| crystal | space group | method | K_0 [GPa] | expt. |
|---|---|---|---|---|
| LaSb3Se6 | P2_1/m | r2SCAN+rVV10 | 31 | - |
| ThAl2La6SrN6 | Amm2 | r2SCAN meta-GGA | 78 | - |
| MnNb4 | I4/m | DFT (PBEsol) | 199 | - |
| Ga2BaSiS6 | P1 | r2SCAN+rVV10 | 41 | - |
| Ra2ZrO4 | I4/mmm | PET-MAD-S 1.6 (machine-learned potential) | 93 | - |
| Ni8In2Sb | C2/m | SevenNet-0 (machine-learned potential) | 143 | - |
| ZnMg2N2 | I4/mmm | r2SCAN meta-GGA | 92 | - |
| hafnium(IV) nitride | R-3m | r2SCAN meta-GGA | 225 | Hf3N4 (cubic (c-Hf3N4), I-43d): bulk modulus 227 GPa |